compound	symmetry	functional	remark	highest-frequency Γ mode without LO–TO splitting [cm^-1]
Bi4Te4SeS	P2/m	rVV10	without LO-TO splitting	167